Calculations on rock-salt NbC (space group Fm-3m) with GGA-PBEsol yield an average DOS within approximately ±0.4 eV of the Fermi level of 0.360 states/eV per atom, a direction-averaged ωp of 7.580 eV and a directionally averaged resistivity–mean free path product of 7.088 10⁻¹⁶ Ω m².
Calculations on CuSr₂O₂I₂ (space group I4/mmm, #139) with r2SCAN+rVV10 yield a density of 5.44 g/cc, an energy relative to the most stable decomposition products of -27 meV/atom and a crystal binding energy relative to isolated atoms of 4.38 eV/atom.